compound & symmetry & functional & unit-cell volume (Z = 12) [Å³] & volume per atom [Å³] \\
\hline
NaTe$_{3}$ & P-3c1 & r2SCAN+rVV10 & 1536 & 31.99 \\